First-principles data

r2SCAN run on Ti2Al0.5In0.5C [P63/mmc], random alloy finished: heat of mixing = 4.7 meV atom⁻¹, symmetric Margules parameter W = 0.075 eV per shared site, mass density = 5.14 g/cm^3, relative volume of mixing ΔV_mix/V_Vegard = 0.0 %